Simulation summary

We ran r2SCAN meta-GGA on Hf6Ni2N in C2/m and found that its real relative permittivity (n² − k²) at 633 nm is -1.6 and its dielectric loss factor ε″ at 633 nm wavelength is 19.

We ran r2SCAN meta-GGA on CaPtAl4 in Cmcm and found that its real relative permittivity (n² − k²) at 633 nm is -4.6 and its dielectric loss factor ε″ at 633 nm wavelength is 19.

We ran r²SCAN+rVV10 on lanthanum nitride (La3N2) in #164 and found that its real relative permittivity (n² − k²) at 633 nm is 0.10 and its dielectric loss factor ε″ at 633 nm wavelength is 5.5.

When Y6InAs2Se3 in C2/m is calculated with r²SCAN+rVV10, the real relative permittivity (n² − k²) at 633 nm is 2.4 and the dielectric loss factor ε″ at 633 nm wavelength is 7.1.

We ran r2SCAN meta-GGA on Ca2CuGe3 in Fmmm and found that its real relative permittivity (n² − k²) at 633 nm is 16 and its dielectric loss factor ε″ at 633 nm wavelength is 17.

We ran r2SCAN meta-GGA on Li3Au3Zn2 intermetallic in #71 and found that its real relative permittivity (n² − k²) at 633 nm is -17 and its dielectric loss factor ε″ at 633 nm wavelength is 13.

When MgAg2Zn2Ga2 intermetallic in #12 is calculated with r2SCAN meta-GGA, the real relative permittivity (n² − k²) at 633 nm is -22 and the dielectric loss factor ε″ at 633 nm wavelength is 18.

When indium niobium sulfide (InNbS2) in #187 is calculated with r2SCAN meta-GGA, the real relative permittivity (n² − k²) at 633 nm is 8.1 and the dielectric loss factor ε″ at 633 nm wavelength is 9.9.

We ran r2SCAN meta-GGA on scandium aluminum carbide (Sc3Al3C) in #227 and found that its real relative permittivity (n² − k²) at 633 nm is 7.8 and its dielectric loss factor ε″ at 633 nm wavelength is 21.

We ran r2SCAN meta-GGA on NbFe4In intermetallic in #216 and found that its real relative permittivity (n² − k²) at 633 nm is 2.9 and its dielectric loss factor ε″ at 633 nm wavelength is 25.

When BaAg4 intermetallic in #69 is calculated with r2SCAN meta-GGA, the real relative permittivity (n² − k²) at 633 nm is -5.9 and the dielectric loss factor ε″ at 633 nm wavelength is 13.

When titanium nickel phosphide (Ti3Ni7P4) in #12 is calculated with r2SCAN meta-GGA, the real relative permittivity (n² − k²) at 633 nm is 3.1 and the dielectric loss factor ε″ at 633 nm wavelength is 24.

We ran r2SCAN meta-GGA on barium zinc tin germanide (Ba2Zn3Sn4Ge) in #115 and found that its real relative permittivity (n² − k²) at 633 nm is 1.6 and its dielectric loss factor ε″ at 633 nm wavelength is 23.

We ran r2SCAN meta-GGA on SrCa3Pd in Pm-3m and found that its real relative permittivity (n² − k²) at 633 nm is -7.6 and its dielectric loss factor ε″ at 633 nm wavelength is 7.5.

We ran r2SCAN meta-GGA on NbMoPt6 intermetallic in #25 and found that its real relative permittivity (n² − k²) at 633 nm is 13 and its dielectric loss factor ε″ at 633 nm wavelength is 36.

When BaAuZn2Sn intermetallic in #107 is calculated with r2SCAN meta-GGA, the real relative permittivity (n² − k²) at 633 nm is -0.05 and the dielectric loss factor ε″ at 633 nm wavelength is 22.

When manganese rhodium oxide (MnRhO4) in #65 is calculated with r²SCAN+U, the real relative permittivity (n² − k²) at 633 nm is 9.3 and the dielectric loss factor ε″ at 633 nm wavelength is 9.7.

We ran r²SCAN+rVV10 on cesium strontium indium antimonide (Cs2SrInSb2) in #72 and found that its real relative permittivity (n² − k²) at 633 nm is 8.4 and its dielectric loss factor ε″ at 633 nm wavelength is 8.0.

We ran r2SCAN meta-GGA on AuIn3Sn intermetallic in #12 and found that its real relative permittivity (n² − k²) at 633 nm is -29 and its dielectric loss factor ε″ at 633 nm wavelength is 26.

We ran r2SCAN meta-GGA on HfIn intermetallic in #123 and found that its real relative permittivity (n² − k²) at 633 nm is 4.5 and its dielectric loss factor ε″ at 633 nm wavelength is 18.

We ran r2SCAN meta-GGA on barium yttrium tin oxide (Ba4YSn3O12) in #229 and found that its real relative permittivity (n² − k²) at 633 nm is 3.3 and its dielectric loss factor ε″ at 633 nm wavelength is 0.13.

We ran r2SCAN meta-GGA on Ca2Rh2Zn3Ga in Cm and found that its real relative permittivity (n² − k²) at 633 nm is -7.2 and its dielectric loss factor ε″ at 633 nm wavelength is 17.

When Ti4GaAlO2 in P-6m2 is calculated with r2SCAN meta-GGA, the real relative permittivity (n² − k²) at 633 nm is 2.8 and the dielectric loss factor ε″ at 633 nm wavelength is 29.

We ran r2SCAN meta-GGA on La2Pt4In3 intermetallic in #64 and found that its real relative permittivity (n² − k²) at 633 nm is -2.4 and its dielectric loss factor ε″ at 633 nm wavelength is 16.